Simulation summary

Pd2Fe3Ni2 (space group No. 160) by r²SCAN => volume of the unit cell (hexagonal axes, 21 atoms) 265.4 Å³
AgFe2Cl6 (space group No. 5) by r2SCAN+U+rVV10 => volume of the unit cell 903.6 Å³, number of atoms in the cell 36, volume per atom 25.10 Å³
SeO2 (space group No. 26) by PET-OMat-S+D3(BJ) (machine-learned potential) => volume of the conventional unit cell (Z = 4) 175.3 Å³
CsCd4As3 (space group No. 123) by GGA-PBE => conventional cell volume 231.7 Å³, number of atoms in the cell 8
CsLiMgO2 (space group C2/m) by HSE => conventional cell volume 307.9 Å³, number of atoms in the cell 20
Nb3AsP2 (space group No. 43) by DFT-LDA => cell volume V (Z = 8) 756.9 Å³
CsKMg2Sb2 (space group No. 99) by r²SCAN => unit-cell volume 210.4 Å³, number of formula units Z 1
GeY2O4 (space group No. 139) by GGA-PBEsol => conventional cell volume (Z = 2) 182.7 Å³